2H-tungsten ditelluride (space group P6_3/mmc) by rev-vdW-DF2 => unit-cell volume 154.1 Å³, number of atoms in the cell 6, volume per atom 25.68 Å³